Simulation summary

PBE+D3(BJ) predicts that zinc-blende GaP (F-43m) has a volume of the conventional unit cell (Z = 4) of 165.3 Å³ and a volume per atom of 20.66 Å³.
HSE predicts that Cd2Sn2SSe3 (P3m1) has a volume of the unit cell of 255.1 Å³, a number of formula units Z of 1 and a volume per atom of 31.89 Å³.
r²SCAN gives Ti4AcS8 (No. 166) a unit cell volume (hexagonal axes) of 880.6 Å³, a number of atoms in the cell of 39 and a volume per atom of 22.58 Å³.
PET-OMat-S (machine-learned potential) predicts that Sc4Sb2AsTe (Cmmm) has a cell volume of 389.2 Å³ and a number of formula units Z of 2.
GGA-PBE gives Lu4O3S3 (No. 8) a unit-cell volume of 410.9 Å³ and a number of formula units Z of 2.
r2SCAN+D3 gives CdK3B5O10 (No. 14) a unit cell volume of 1002 Å³ and a number of formula units Z of 4.
GGA-PBEsol gives Cs2SiF6 (Fm-3m) a volume of the unit cell of 693.4 Å³ and a number of atoms in the cell of 36.
r2SCAN+U predicts that CdNiF4 (P-421m) has a volume of the conventional unit cell (Z = 2) of 156.8 Å³.